Calculated properties

formula; symmetry; functional; result
monoclinic La2Co2Zn2C; No. 12; r2SCAN; "states at the Fermi level per eV per atom of its element (La 5d) 0.60; states at the Fermi level per eV per atom of its element (La 4f) 0.060; states at the Fermi level per eV per atom of its element (Co 3d) 0.59; states at the Fermi level per eV per atom of its element (Zn 3d) 0.013; states at the Fermi level per eV per atom of its element (C 2p) 0.24"
tetragonal V4Re5; No. 139; GAM; density of states within about 0.2 eV of the Fermi level 0.609 states/eV per atom
orthorhombic Sc3NbN4; No. 65; PBEsol; elastic Debye temperature 858.2 K
tetragonal La3Ru2Pd; No. 123; r2SCAN; "colour CIELAB (L*) 78; colour CIELAB (a*) 0.00; colour CIELAB (b*) 1; colour CIELAB (C*) 1"